{"formula": "MgO₂Sr", "sg": "No. 166", "xc": "RPA@r2SCAN", "formation enthalpy [eV/atom]": -2.8}